Computed values

Mg2Zr3Pd3 [P6_3/mcm] by r2SCAN → EFG tensor eigenvalue Vzz for Mg 0.14 ×10²¹ V/m², quadrupole asymmetry parameter for magnesium 0.00, size of the Mg NMR quadrupolar coupling CQ 0.680 MHz, Mg NQR frequency ν_NQR (highest line) 0.204 MHz, EFG tensor eigenvalue Vzz for Zr -2.99 ×10²¹ V/m², quadrupole asymmetry parameter for zirconium 0.75
Zr6C2NS3 [C2/m] by r2SCAN → EFG tensor eigenvalue Vzz for C 0.27 ×10²¹ V/m², quadrupole asymmetry parameter for carbon 0.00, EFG tensor eigenvalue Vzz for N 0.34 ×10²¹ V/m², quadrupole asymmetry parameter for nitrogen 0.07, size of the N NMR quadrupolar coupling CQ 0.168 MHz, N NQR frequency ν_NQR (highest line) 0.129 MHz
Ru(CO)6(BF4)2 [I4/m] by r2SCAN+rVV10 → EFG tensor eigenvalue Vzz for Ru 0.43 ×10²¹ V/m², quadrupole asymmetry parameter for ruthenium 0.00, size of the Ru NMR quadrupolar coupling CQ 4.74 MHz, Ru NQR frequency ν_NQR (highest line) 1.42 MHz, EFG tensor eigenvalue Vzz for B 0.009 ×10²¹ V/m², quadrupole asymmetry parameter for boron 0.00
Ag2ZnI3Br [Pmn2_1] by r2SCAN+rVV10 → EFG tensor eigenvalue Vzz for Ag -2.89 ×10²¹ V/m², quadrupole asymmetry parameter for silver 0.80, EFG tensor eigenvalue Vzz for Zn 0.93 ×10²¹ V/m², quadrupole asymmetry parameter for zinc 0.68, size of the Zn NMR quadrupolar coupling CQ 2.75 MHz, Zn NQR frequency ν_NQR (highest line) 0.768 MHz
Cs4PtH6 [Im-3m] by r2SCAN+rVV10 → EFG tensor eigenvalue Vzz for Cs -16.6 ×10²¹ V/m², quadrupole asymmetry parameter for cesium 0.00, size of the Cs NMR quadrupolar coupling CQ 1.37 MHz, Cs NQR frequency ν_NQR (highest line) 0.294 MHz, EFG tensor eigenvalue Vzz for Pt 0.00 ×10²¹ V/m², EFG tensor eigenvalue Vzz for H 1.19 ×10²¹ V/m²
AcScWO6 [P-31c] by r2SCAN → EFG tensor eigenvalue Vzz for Sc 0.96 ×10²¹ V/m², quadrupole asymmetry parameter for scandium 0.00, size of the Sc NMR quadrupolar coupling CQ 5.12 MHz, Sc NQR frequency ν_NQR (highest line) 1.10 MHz, EFG tensor eigenvalue Vzz for Ac -10.9 ×10²¹ V/m², quadrupole asymmetry parameter for actinium 0.00
BeN6O14 [Fdd2] by r2SCAN+rVV10 → EFG tensor eigenvalue Vzz for Be -0.21 ×10²¹ V/m², quadrupole asymmetry parameter for beryllium 0.66, size of the Be NMR quadrupolar coupling CQ 0.266 MHz, Be NQR frequency ν_NQR (highest line) 0.142 MHz
Cu3AsS3 [C2/c] by r2SCAN → EFG tensor eigenvalue Vzz for As -17.3 ×10²¹ V/m², quadrupole asymmetry parameter for arsenic 0.10, size of the As NMR quadrupolar coupling CQ 130 MHz, As NQR frequency ν_NQR (highest line) 65.1 MHz